Computed values

Compound  Symmetry  Case  Theory  Remark  Result
AgAu2Al3In  Amm2  -  PET-OMAD-S (machine-learned potential)  without LO-TO splitting  highest-frequency Γ mode without LO–TO splitting 261 cm-1
Zn6LaSr2  P6/mmm, #191  -  r2SCAN  -  real part of the dielectric function at 633 nm -11; imaginary dielectric function ε2(633 nm) 8.1
Bi(0001) deposited on Li3PO4(010) (lithiophosphate type)  -  -  r2SCAN+rVV10  this method failed a lab check: a work of adhesion's change between two substrates  work of separation (WoS) 0.25 J m⁻²; metal–substrate work of adhesion Wa (not exceeding 2σ_metal) 0.25 J m⁻²; wetting angle 100 deg
Ga4Y3La  P4/mmm, #123  -  r2SCAN  -  electron occupation of the 4s subshell per gallium atom 1.2; band center ε_4s − EF of occupied Ga states -6.30 eV; electron occupation of the 4p subshell per gallium atom 2.1; band center ε_4p − EF of occupied Ga states -1.94 eV
UHoBa2O6  I4/m, #87  -  HSE06  4f moments left out  largest sphere-integrated U moment magnitude 0.88 Bohr magnetons
Na2P2S6  P21/m  electrons  HSE06+SOC  -  thermoelectric power at room temperature and a carrier density of 1e+18 cm⁻³ -660 μV K⁻¹; thermoelectric power at room temperature and a carrier density of 1e+19 cm⁻³ -462 μV K⁻¹; thermoelectric power at room temperature and a carrier density of 1e+20 cm⁻³ -265 μV K⁻¹; thermoelectric power at room temperature and a carrier density of 1e+21 cm⁻³ -81 μV K⁻¹
Sc3Te2S2  C2/m, #12  -  r2SCAN  -  σ_abs/V for a small spherical nanoparticle in water at λ = 400–700 nm 11 μm²/μm³; σ_abs/V for a small spherical nanoparticle in water at λ = 700–1350 nm 8.2 μm²/μm³
Ar(100)/BP(100) junction, lattice match 4  -  -  r2SCAN+rVV10 with HSE06 band edges  -  valence band discontinuity ΔEv (positive if higher in Ar) -4.84 eV; conduction band discontinuity ΔEc (positive if higher in Ar) 3.62 eV